Simulation summary

Q: What does r2SCAN meta-GGA give for rhombohedral O12P3TaTi (R3c, no. 161)?
A: The conventional cell volume (hexagonal axes) is 1419 Å³ and the number of formula units Z is 6.

Task: estimate the DFT (PBEsol) result for cubic In3MgPd4 (Im-3m, no. 229).
Answer: conventional cell volume (Z = 2) 267.8 Å³ and volume per atom 16.74 Å³

Task: estimate the DFT (PBEsol) result for cubic ordered BaSe0.25S0.75 (Pm-3m, no. 221).
Answer: conventional cell volume (8 atoms) 262.2 Å³

Q: What does PET-OMat-S (machine-learned potential) give for tetragonal As4CaCo4Sr (I422, no. 97) (remark: doubtful: it relaxed to a cell whose proportions differ from the given one's by over 8%)?
A: The conventional cell volume is 369.0 Å³, the number of formula units Z is 2 and the volume per atom is 18.45 Å³.

Q: What does PET-MAD-S 1.6 (machine-learned potential) give for KMgBi (P4/nmm)?
A: The conventional cell volume is 200.8 Å³, the number of atoms in the cell is 6 and the volume per atom is 33.47 Å³.

Task: estimate the r2SCAN meta-GGA result for tetragonal Cu4Ga3MgSr2 (P-4m2, no. 115).
Answer: conventional cell volume 194.5 Å³ and number of atoms in the cell 10

Q: What does r²SCAN+D3(BJ) give for In2TeSe (P63mc)?
A: The conventional cell volume is 262.7 Å³ and the number of atoms in the cell is 8.

Q: What does HSE06+D3 give for trigonal AlSSi8 (P-3m1, no. 164)?
A: The conventional cell volume (Z = 2) is 398.8 Å³ and the volume per atom is 19.94 Å³.

Q: What does PBE0 give for CsSbF6 (F-43m)?
A: The conventional cell volume is 842.6 Å³ and the number of formula units Z is 4.

Task: estimate the r2SCAN meta-GGA result for hexagonal C2CuZr4 (P63/mmc, no. 194).
Answer: conventional cell volume 231.6 Å³ and number of formula units Z 2

Q: What does r²SCAN+rVV10 give for B3 BeS?
A: The conventional cell volume (8 atoms) is 115.1 Å³.

Q: What does mBEEF give for tetragonal AsO8VY2 (I-4m2, no. 119)?
A: The conventional cell volume (Z = 2) is 320.8 Å³ and the volume per atom is 13.37 Å³.

Q: What does r2SCAN meta-GGA give for tetragonal Al2Ga5Mn9 (P4/mmm, no. 123)?
A: The conventional cell volume (16 atoms) is 224.0 Å³ and the volume per atom is 14.00 Å³.

Q: What does MACE-MPA-0 (machine-learned potential) give for monoclinic CsI3Na2 (C2/m, no. 12)?
A: The conventional cell volume is 504.5 Å³ and the number of formula units Z is 2.

Task: estimate the r2SCAN meta-GGA result for Sm2InGe2 (P4/mbm).
Answer: conventional cell volume 238.6 Å³ and number of formula units Z 2

Task: estimate the r2SCAN meta-GGA result for Y2Sc3Pd2 (C2/m).
Answer: conventional cell volume (14 atoms) 331.5 Å³

Task: estimate the r²SCAN+rVV10 result for rhombohedral Cs2Pd3RhTe6 (R-3m, no. 166).
Answer: conventional cell volume (hexagonal axes, 36 atoms) 1158 Å³

Q: What does r²SCAN+rVV10 give for Sn3Si2Ge11 (Pm)?
A: The conventional cell volume is 392.4 Å³, the number of atoms in the cell is 16 and the volume per atom is 24.53 Å³.

Task: estimate the r²SCAN+rVV10 result for rhombohedral BiCl6Y (R-3, no. 148).
Answer: conventional cell volume (hexagonal axes) 669.6 Å³ and number of formula units Z 3

Q: What does SevenNet-l3i5 (machine-learned potential) give for hexagonal In2RuZr6 (P-62m, no. 189)?
A: The conventional cell volume (9 atoms) is 200.1 Å³.

Q: What does r2SCAN meta-GGA give for monoclinic Cu2IrO3 (C2/m, no. 12)?
A: The conventional cell volume (Z = 4) is 282.5 Å³ and the volume per atom is 11.77 Å³.

Q: What does SCAN+rVV10 give for orthorhombic PdRh2 (Immm, no. 71)?
A: The conventional cell volume is 83.07 Å³, the number of atoms in the cell is 6 and the volume per atom is 13.85 Å³.

Task: estimate the r2SCAN meta-GGA result for orthorhombic C2TiV (Pmmm, no. 47).
Answer: conventional cell volume (Z = 1) 39.98 Å³

Q: What does r²SCAN+U give for tetragonal CrNaO4P (P42/m, no. 84)?
A: The conventional cell volume is 200.6 Å³, the number of formula units Z is 2 and the volume per atom is 14.33 Å³.